Simulation summary

Q: What does DFT-r2SCAN give for rhombohedral PrZr3F15 (R3m)?
A: The αh is 18.8 and the average LO phonon energy is 52 meV.

Q: What does DFT-r2SCAN give for TiO2-II (Pbcn)?
A: The αh is 2.44, the Eb (hole polaron) is 238 meV, the h⁺ polaron eff. mass is 3.2 m0 and the average LO phonon energy is 94 meV.

Q: What does r2SCAN+rVV10 and r2SCAN give for monoclinic MoO3 (molybdic oxide) (Pc)?
A: The αh is 3.91, the Eb (hole polaron) is 297 meV and the average LO phonon energy is 72 meV.

Q: What does DFT-r2SCAN give for PrLuO3 (Pnma)?
A: The αh is 4.00, the Eb (hole polaron) is 251 meV and the average LO phonon energy is 59 meV.

Task: estimate the r2SCAN+rVV10 and r2SCAN result for orthorhombic K2PdAs2 (Cmcm).
Answer: αh 1.92, Eb (hole polaron) 34 meV, h⁺ polaron eff. mass 1.6 m0 and average LO phonon energy 17 meV

Task: estimate the DFT-r2SCAN result for Y2Sc4S9 (P-3c1).
Answer: αh 1.41, Eb (hole polaron) 65 meV and average LO phonon energy 45 meV

Q: What does r2SCAN+rVV10 and r2SCAN give for Ba6Te5S (C2/m)?
A: The αh is 2.30, the Eb (hole polaron) is 45 meV, the h⁺ polaron eff. mass is 0.99 m0 and the average LO phonon energy is 19 meV.

Task: estimate the r2SCAN+rVV10 and r2SCAN result for monoclinic Y3NTe3 (P2_1/c).
Answer: αh 1.06, Eb (hole polaron) 30 meV, h⁺ polaron eff. mass 0.51 m0 and average LO phonon energy 28 meV